Computed values

r²SCAN+rVV10 gives monoclinic Sn<sub>2</sub>SiGe<sub>3</sub> (Cm, no. 8) (remark: doubtful: the gap is so narrow that the bands may be crossed or inverted) a calculated lowest direct band-gap energy E<sub>dir</sub> of 0.072 eV. HSEsol predicts that InGa4P5 (R3m) has a calculated lowest direct band-gap energy E<sub>dir</sub> of 1.960 eV and a hole effective mass m<sub>h</sub>* harmonically averaged over directions of 0.283 m₀. r²SCANh gives hexagonal TiClI<sub>3</sub> (P6<sub>3</sub>mc, no. 186) (external pressure of 1.5 GPa) a calculated lowest direct band-gap energy E<sub>dir</sub> of 2.558 eV. rVV10 predicts that monoclinic C<sub>2</sub>H<sub>6</sub>Cd (P2<sub>1</sub>/c, no. 14) (external pressure of 6 GPa) has a calculated lowest direct band-gap energy E<sub>dir</sub> of 3.793 eV.